Within WC, CaAl2S4 [Fd-3m] is found to have a unit cell volume of 1163 Å³ and a number of formula units Z of 8.
Within PET-OMat-S (machine-learned potential), La2ScTi [No. 25] is found to have a unit cell volume of 111.8 Å³ and a number of atoms in the cell of 4.
Within LAK, zinc-blende BP [F-43m] is found to have a unit cell volume (8 atoms) of 94.47 Å³.
Within r2SCAN+rVV10, Ba2AgSb2 [No. 12] is found to have a unit cell volume of 691.8 Å³ and a number of formula units Z of 4.
Within DFT-LDA, V6CuNi [Pm-3] is found to have a unit cell volume of 96.39 Å³ and a number of atoms in the cell of 8.
KPN2 [No. 122] was studied in r2SCAN meta-GGA, where its unit cell volume (Z = 4) equals 197.9 Å³.
HfZrSiO6 [No. 156] was studied in PW91, where its unit cell volume equals 90.89 Å³, its number of atoms in the cell equals 9 and its volume per atom equals 10.10 Å³.
MoWO5 [No. 38] was studied in r2SCAN meta-GGA, where its unit cell volume equals 184.6 Å³ and its number of formula units Z equals 2.